When Zn3In2Te6 in R3 is calculated with r2SCAN+rVV10, the Cv (T = 50 K) is 130 J/(mol K), the Cv (T = 100 K) is 213 J/(mol K), the Cv (T = 200 K) is 256 J/(mol K), the Cv (T = 298 K) is 266 J/(mol K), the Cv (T = 600 K) is 272 J/(mol K) and the Cv (T = 1000 K) is 274 J/(mol K).

We ran DFT-PBEsol on SrTl₂P₂ in P6₃/mmc and found that its S(298.15 K) is 201.45 J/(mol K).

We ran DFT-r2SCAN on Zr₃Fe₈In in R3m and found that its E_hull is 17 meV atom⁻¹, its E_coh is 4.90 eV/atom, its N(EF) is 0.65 per eV per atom, its γ_bare is 18.2 mJ/(mol K²) and its mass per unit volume is 7.82 g/cm³.

When cinnabar-type HgSe is calculated with a learned potential, harmonic, at constant volume, without any electrons' part, on a structure that the potential relaxed and DFT didn't, the constant-volume heat capacity CV at 298 K (MLIP, harmonic approximation) is 48.4 J/(mol K). In experiments on HgSe (F-43m), the heat capacity is 49.8 J/(mol K) (300 K).

We ran DFT-r2SCAN on Sc3Rh5B2 in P4/mbm and found that its E_hull is 0.0 meV atom⁻¹, its E_coh is 6.11 eV/atom, its N(EF) is 0.36 per eV per atom, its γ_bare is 8.4 mJ/(mol K²) and its mass per unit volume is 8.08 g/cm³.

When NbO in Pm-3m is calculated with PBEsol+DMFT, the γ is 2.628 mJ/(mol K²). In experiments on it, the Sommerfeld coefficient is 2.48 mJ/(mol K²) (ordered defect NaCl).

When LaYGa₄ in I-4m2 is calculated with DFT-r2SCAN, the E_hull is 26 meV atom⁻¹, the E_coh is 4.01 eV/atom, the N(EF) is 0.50 per eV per atom, the γ_bare is 7.08 mJ/(mol K²) and the mass per unit volume is 6.28 g/cm³.

We ran r2SCAN+U on Cs₂NaMnF₆ in C2/m and found that its Cv (T = 50 K) is 71 J/(mol K), its Cv (T = 100 K) is 137 J/(mol K), its Cv (T = 200 K) is 200 J/(mol K), its Cv (T = 298 K) is 223 J/(mol K), its Cv (T = 600 K) is 242 J/(mol K) and its Cv (T = 1000 K) is 247 J/(mol K).

When Th₃Au₄ in R-3 is calculated with DFT-r2SCAN, the E_hull is 0.0 meV atom⁻¹, the E_coh is 5.22 eV/atom, the N(EF) is 0.89 per eV per atom, the γ_bare is 14.70 mJ/(mol K²), the mass per unit volume is 14.25 g/cm³ and the DFT+SOC formation energy is -0.763 eV/atom.

We ran DFT-r2SCAN on Y5RuRh2 in Pbam and found that its E_hull is 50 meV atom⁻¹, its E_coh is 5.27 eV/atom, its N(EF) is 0.59 per eV per atom, its γ_bare is 11.12 mJ/(mol K²) and its mass per unit volume is 6.54 g/cm³.

We ran DFT-r2SCAN on Y₆AgIn in I4/mmm and found that its E_hull is 41 meV atom⁻¹, its E_coh is 3.98 eV/atom, its N(EF) is 0.53 per eV per atom, its γ_bare is 9.92 mJ/(mol K²) and its mass per unit volume is 5.35 g/cm³.

We ran DFT-r2SCAN on a-Co-Cu-Nb-Ti-Zr (14.2 at.% Cu, 14.2 at.% Nb, 14.2 at.% Ti and 14.2 at.% Zr, balance Co) (remark: a learned potential made the glass) and found that its vibrational entropy at 300 K is 3.94 k_B per atom and its zero-point vibrational energy is 31.9 meV atom⁻¹.